DFT results

Formula; Space group; System; Theory; Remark; Result
Ba1 Sn1; Cmcm; -; PBEsol with spin–orbit coupling; -; "superconducting Tc (mu* = 0.10) 0.00 K; superconducting Tc (mu* = 0.16) 0.00 K"
O8 P2 Sr1 Ta1; C2/m; (001)-plane biaxial strain: -2%; r²SCAN; -; wavenumber of the lowest-lying optical phonon at the Brillouin zone centre (negative if imaginary) 10.14 cm^-1
Cu1 Dy2 Ge2 O8; Cm; -; r²SCAN; 4f moments left out; magnetic moment per atom 0.00 Bohr magnetons per atom
Ca3 Ni4 Y3; Amm2; -; r²SCAN; -; V/N 22.9 A^3/atom
F12 Hg3 K1 Rb2; C2/m; -; r²SCAN; -; "cohesion energy 2.70 eV per atom; D_calc 5.09 g/cc; heat of formation with spin-orbit effects included -1.913 eV per atom"
InGaAs2(001)–Ca interface; -; -; r²SCAN; -; interfacial energy γ -3.30 J/m^2
rhombohedral AlF3(11-20)/trigonal Te(10-10) junction; -; -; r²SCAN+rVV10; -; "W_sep 0.14 J/m^2; shortest nearest-neighbour distance across the interface 3.11 Å; interface dipole (ID) 0.25 eV"
BaZnOTe; P63mc; -; r²SCAN+D3(BJ); -; static relative permittivity 11.1
S1 Se2; C2; hydrogen interstitial, growth conditions giving the lowest defect formation energy; r²SCAN+rVV10 with HSE06 band edges; -; ΔH_f (E_F = E_VBM + E_g/2) 1.38 eV
Ti2WGe6; C222; -; r²SCAN; -; "L* value 79; CIELAB red-green coordinate a* -1; b* value 1; chroma C* 1"
Cu10 Mg1 O26 P6; P-1; -; r²SCAN; -; "E above hull 38 meV/atom; cohesion energy 4.80 eV per atom; D_calc 4.25 g/cc"
Ge2 Pd5 Y1; Immm; -; r²SCAN; -; "distance between the nearest palladium and germanium atoms 2.41 Å; distance between the nearest yttrium and germanium atoms 3.13 Å"